Simulation summary

orthorhombic AgF$_{2}$, nanosheet, layer number N = 1 by LDA → energy of cleavage 0.64 J m⁻²
hexagonal CaAlSi (space group P$\bar{6}$m2, #187) by r2SCAN → solar absorptance α$_{s}$ (flat surface) 56 %, −ε′/ε″ (300 nm) 0.49, reflectivity at 300 nm 55 %, visible light transmittance of a film 10 nm thick 41 %